Crystal & Symmetry & Case & Functional & Remark & Result \\
\hline
Rh$_{2}$CeO$_{5}$ & Pnma, No. 62 & - & r²SCAN shifted to the HSE06 gap & - & refractive index n$_{a}$ at 589 nm 4.12; refractive index along the b axis at 589 nm 4.44; real part of the refractive index for E ∥ c at 589 nm 3.93 \\
Nb2MoRu5B2 & P4/mbm & - & r2SCAN & - & interband imaginary permittivity ε″ at 0.5 eV 4.7; interband imaginary permittivity ε″ at 0.75 eV 6.1; interband imaginary permittivity ε″ at 1 eV 17; interband imaginary permittivity ε″ at 1.25 eV 27; interband imaginary permittivity ε″ at 1.5 eV 31; interband imaginary permittivity ε″ at 2 eV 33 \\
SnAcKSe$_{3}$ & P2$_{1}$/m, No. 11 & - & r²SCAN+rVV10 & - & E$_{hull}$ 76 meV per atom; atomisation energy per atom 4.20 eV/atom; calculated density 4.92 g cm⁻³; formation energy per atom including spin-orbit coupling -1.477 eV/atom \\
Au3SnSb2 & I4/mmm & - & r2SCAN & - & calculated bandgap energy 0.0 eV \\
AlRu$_{6}$Si$_{5}$ & Immm, No. 71 & - & r2SCAN & - & ruthenium 4d occupation number per atom 7.6; centroid of the occupied Ru 4d PDOS (E$_{F}$ = 0) -3.24 eV; aluminum 3p occupation number per atom 2.0; centroid of the occupied Al 3p PDOS (E$_{F}$ = 0) -5.08 eV; silicon 3p occupation number per atom 2.5; centroid of the occupied Si 3p PDOS (E$_{F}$ = 0) -5.28 eV \\
ScNb$_{3}$P$_{6}$O$_{24}$ & R3, No. 146 & T = 300 K & r2SCAN & - & phonon frequency at 50% of cumulative κ$_{lat}$ (grain size 100 nm) 80 1/cm \\
CuZr$_{4}$Si$_{4}$ & C2/m, No. 12 & - & r2SCAN & - & rigidity modulus 102 GPa; E-modulus 250 GPa; Poisson's ratio σ 0.22; calculated density 5.89 g cm⁻³; bulk modulus under hydrostatic loading 150 GPa; Ranganathan–Ostoja-Starzewski anisotropy index 0.20 \\
Pd$_{6}$La$_{2}$B & R$\bar{3}$m, No. 166 & - & r2SCAN & metallic, and in good metals electrons carry most of the heat & B/G ratio 4.16; longitudinal sound velocity v$_{L}$ 4.09 km/s; transverse speed of sound 1.75 km/s; average speed of sound 1.97 km/s; θ$_{D}$ 226 K; κ$_{ph}$,min 0.63 W/m-K \\
La$_{2}$AsSe & Fmmm, No. 69 & - & r2SCAN & - & calculated density 6.150 g cm⁻³; mean nearest-neighbour distance 3.050 Å; unit cell dimension a 8.699 Å; lattice parameter b 12.31 Å; cell length c 17.42 Å \\
LuRbO$_{2}$ & R$\bar{3}$m, No. 166 & Zr replacing Lu, at the chemical potential limit most favorable to the defect & r²SCAN with HSE06 band edges & further charges may be stable & formation energy in the +1 charge state with the Fermi level at the valence band maximum -3.21 eV; formation energy in the 0 charge state with the Fermi level at the valence band maximum 1.17 eV \\
Co3RuS8 & R-3 & - & HSE06 & - & calculated spin-resolved band gap (one channel) 2.66 eV \\
InGeIrO$_{6}$ & P$\bar{3}$1c, No. 163 & - & r2SCAN & - & average phonon frequency 386 1/cm; Θ$_{D}$ from the first moment of the phonon DOS 740 K; largest phonon DOS gap 47 1/cm; E$_{ZPE}$ 71.8 meV per atom; constant-volume specific heat capacity at 298 K 0.347 kJ/(kg K) \\